formula & symmetry & functional & result \\
\hline
MgZnTe2 & I-42d & r2SCAN+rVV10 & cell volume 494.2 Å³; number of formula units Z 4 \\
In3SbTe2 & Immm & PET-OMAD-S (machine-learned potential) & conventional cell volume (Z = 2) 340.6 Å³ \\